DFT results

Crystal  Space group  Case  Theory  Result  measured
hardystonite (Ca2ZnSi2O7)  -  (1 0 1) facet, outermost layer O (out of 3 O), subsurface Ca, 2 O (out of 3 O) and Si  r²SCAN  surface energy 0.90 J/m2  -
orthorhombic LiRhTiO4  Imma, no. 74  -  r²SCAN  density 4.98 g/cm³; energy above competing phases -3 meV/atom; cohesive energy 5.56 eV/atom  LiRhTiO4 (spinel, Fd-3m): density 4.94 g/cm³ (X-ray)
CsMgPdCl6  C2  -  r²SCAN+rVV10  electron density of states mass 6.2 m_e; effective density of conduction states at 300 K 3.8e+20 per cm³; distance to the next conduction band of its spin 4.15 eV; distance to the conduction bottom of the other spin 0.18 eV; hole mass 12 m_e; hole density of states mass 6.0 m_e  -
monoclinic BaAg2SiTe2Se2  C2, no. 5  -  r²SCAN+rVV10  elastic constant (C46) -4.0 GPa  -
monoclinic SrCaIrGaO6  Cm, no. 8  [001] axis strained uniaxially by +1%  GGA-PBEsol  net moment 0.17 μB/atom  -
tetragonal Ba2ZnGa3Sn4  P-4m2, no. 115  -  r²SCAN  bulk modulus 48 GPa  -
orthorhombic CsSc(SeO3)2  Pnma, no. 62  -  r²SCAN  mean electron mass 2.70 m_e  -
monoclinic Mg2Ge3O8  C2/m, no. 12  Fe_{Mg}  r²SCAN with HSE06 band edges  unpaired electrons (charge +2) 4; unpaired electrons (charge +1) 5; unpaired electrons (charge 0) 4  -